formula; symmetry; method; result
CaLaH4F; R3m; r²SCAN; "unit cell volume (hexagonal axes) 269.4 Å³; number of atoms in the cell 21"
Cs3ScCl6; Fm-3m; PBE; "unit-cell volume (40 atoms) 1545 Å³; volume per atom 38.62 Å³"
Ba24Bi15O60(NO4); R3m; r²SCAN; "cell volume (hexagonal axes, Z = 3) 5688 Å³; volume per atom 18.23 Å³"
iodyl disulfate; P21/c; r2SCAN+rVV10; "cell volume V 815.4 Å³; number of formula units Z 4"